Computed values

Formula	Symmetry	Functional	Result
LaRhPdSnAs	P4/nmm	DFT-r2SCAN	mean Bader charge on lanthanum atoms 1.61 e; mean Bader charge on rhodium atoms -0.61 e; mean Bader charge on palladium atoms -0.76 e; mean Bader charge on tin atoms 0.13 e; mean Bader charge on arsenic atoms -0.37 e
Y$_{4}$RuPt$_{3}$	P4/mmm	DFT-r2SCAN	mean Bader charge on yttrium atoms 1.69 e; mean Bader charge on ruthenium atoms -1.64 e; mean Bader charge on platinum atoms -1.70 e
Sr3Au4Bi4	Immm	r²SCAN+rVV10	mean Bader charge on strontium atoms 1.47 e; mean Bader charge on gold atoms -0.89 e; mean Bader charge on bismuth atoms -0.22 e
Ba$_{8}$Pd$_{2}$PtAu	P2/m	DFT-r2SCAN	mean Bader charge on barium atoms 0.91 e; mean Bader charge on palladium atoms -1.80 e; mean Bader charge on platinum atoms -1.96 e; mean Bader charge on gold atoms -1.73 e
lutetium cobaltite perovskite	-	r²SCAN+U	mean Bader charge on lutetium atoms 2.22 e; mean Bader charge on cobalt atoms 1.49 e; mean Bader charge on oxygen atoms -1.24 e
CaRh$_{2}$Ga$_{5}$	Immm	DFT-r2SCAN	mean Bader charge on calcium atoms 1.41 e; mean Bader charge on rhodium atoms -1.10 e; mean Bader charge on gallium atoms 0.16 e
Pb$_{3}$Al$_{2}$F$_{12}$	P2$_{1}$/c	DFT-r2SCAN	mean Bader charge on lead atoms 1.65 e; mean Bader charge on aluminum atoms 2.64 e; mean Bader charge on fluorine atoms -0.85 e
Ba2IrGa3	P63/mmc	DFT-r2SCAN	mean Bader charge on barium atoms 1.12 e; mean Bader charge on iridium atoms -1.41 e; mean Bader charge on gallium atoms -0.28 e
Be$_{4}$H$_{7}$Br	Pmn2$_{1}$	DFT-r2SCAN	mean Bader charge on beryllium atoms 1.67 e; mean Bader charge on hydrogen atoms -0.84 e; mean Bader charge on bromine atoms -0.82 e
NbMn$_{3}$	R$\bar{3}$m	DFT-r2SCAN	mean Bader charge on niobium atoms 0.76 e; mean Bader charge on manganese atoms -0.25 e
KMgInBr6	P-31c	r²SCAN+rVV10	mean Bader charge on potassium atoms 0.86 e; mean Bader charge on magnesium atoms 1.72 e; mean Bader charge on indium atoms 1.55 e; mean Bader charge on bromine atoms -0.69 e
Sr$_{6}$TeS$_{4}$	Cmcm	r²SCAN+rVV10	mean Bader charge on strontium atoms 1.40 e; mean Bader charge on tellurium atoms -1.61 e; mean Bader charge on sulfur atoms -1.60 e
WFe3Al2	P4/mmm	DFT-r2SCAN	mean Bader charge on tungsten atoms 0.15 e; mean Bader charge on iron atoms -1.03 e; mean Bader charge on aluminum atoms 1.47 e
Ca2NiAsO6	P21/m	r²SCAN+U	mean Bader charge on calcium atoms 1.60 e; mean Bader charge on nickel atoms 1.47 e; mean Bader charge on arsenic atoms 2.84 e; mean Bader charge on oxygen atoms -1.25 e
Li$_{2}$BaIn$_{2}$Sn$_{2}$	R$\bar{3}$m	DFT-r2SCAN	mean Bader charge on lithium atoms 0.87 e; mean Bader charge on barium atoms 1.26 e; mean Bader charge on indium atoms -0.47 e; mean Bader charge on tin atoms -1.02 e
MnCo$_{2}$PtN	P4/mmm	DFT-r2SCAN	mean Bader charge on manganese atoms 1.14 e; mean Bader charge on cobalt atoms 0.68 e; mean Bader charge on platinum atoms -1.06 e; mean Bader charge on nitrogen atoms -1.44 e
LaY$_{2}$Sn	P4/mmm	DFT-r2SCAN	mean Bader charge on lanthanum atoms 0.49 e; mean Bader charge on yttrium atoms 0.84 e; mean Bader charge on tin atoms -2.17 e
Eu(SO$_{4}$)(OH)	P2$_{1}$/c	DFT-r2SCAN	mean Bader charge on europium atoms 2.24 e; mean Bader charge on hydrogen atoms 0.60 e; mean Bader charge on sulfur atoms 4.12 e; mean Bader charge on oxygen atoms -1.39 e
BaPt$_{3}$GaSi	Cmcm	DFT-r2SCAN	mean Bader charge on barium atoms 1.37 e; mean Bader charge on platinum atoms -1.19 e; mean Bader charge on gallium atoms 0.59 e; mean Bader charge on silicon atoms 1.62 e
Ca3Mg3Zn	P21/m	DFT-r2SCAN	mean Bader charge on calcium atoms 1.21 e; mean Bader charge on magnesium atoms -0.41 e; mean Bader charge on zinc atoms -2.41 e
ZrTaSi$_{2}$As$_{2}$	P4mm	DFT-r2SCAN	mean Bader charge on zirconium atoms 1.58 e; mean Bader charge on tantalum atoms 1.30 e; mean Bader charge on silicon atoms -0.52 e; mean Bader charge on arsenic atoms -0.92 e
Zr$_{6}$SnSb	Amm2	DFT-r2SCAN	mean Bader charge on zirconium atoms 0.55 e; mean Bader charge on tin atoms -1.62 e; mean Bader charge on antimony atoms -1.67 e
Y3Ru2Ge4	C2/m	DFT-r2SCAN	mean Bader charge on yttrium atoms 1.67 e; mean Bader charge on ruthenium atoms -0.89 e; mean Bader charge on germanium atoms -0.80 e
Sr4GaON3	Pbca	DFT-r2SCAN	mean Bader charge on strontium atoms 1.46 e; mean Bader charge on gallium atoms 1.19 e; mean Bader charge on oxygen atoms -1.55 e; mean Bader charge on nitrogen atoms -1.83 e